Simulation summary

We ran DFT-HSE06 on ordered Mg₀.₅Cd₀.₅S [Pmn2₁, no. 31] and found that its calculated energy gap is 3.03 eV.

When C₂₀H₂₈N₂O₁₀ [P1̄, no. 2] is calculated with r2SCAN+SOC, the valence-band spin-splitting energy is 0.00 meV, the α (VB spin splitting) is 0.00 eV Å, the spin-splitting energy ΔE (CB) is 0.00 meV and the linear spin-splitting coefficient of the conduction band is 0.00 eV Å.

We ran r2SCAN+rVV10 on LaMg2Bi2 [Cmcm] and found that its mean energy of the filled bismuth 6p states measured from the Fermi level is -2.72 eV.

We ran DFT-r2SCAN on Sr₂NiPt₃Sb₄ [P4̄m2, no. 115] and found that its number of 5p electrons per antimony atom in filled states is 3.7 and its mean energy of the filled antimony 5p states measured from the Fermi level is -3.79 eV.

When chalcopyrite CdSiP₂ (300 K) is calculated with DFT-r2SCAN, the frequency at 50% cumulative lattice thermal conductivity is 37 cm⁻¹ and the frequency at 90% cumulative lattice thermal conductivity is 82 cm⁻¹.

When Sc5Mo2 [I4/mmm] is calculated with DFT-PBEsol, the shear modulus is 40 GPa and the modulus of elasticity is 102 GPa.

When MnP-type WP [Pnma] is calculated with DFT-r2SCAN, the unscreened intraband plasma energy is 3.65 eV, the smallest eigenvalue of the unscreened plasma frequency tensor is 2.77 eV, the lowest bulk plasmon energy is 23.79 eV, the absorptance averaged over the solar spectrum in the opaque limit is 45 %, the visible transmittance T_vis at a film thickness of 10 nm is 20 % and the spectral width of the hyperbolic regime is 0.00 eV.

We ran DFT-r2SCAN on TiCoC [P6̄2m, no. 189] and found that its shear modulus is 175 GPa, its modulus of elasticity is 432 GPa, its Poisson's ratio σ is 0.24, its volumetric mass density is 6.87 g/cm^3, its bulk modulus (K) is 275 GPa and its A^U is 0.06.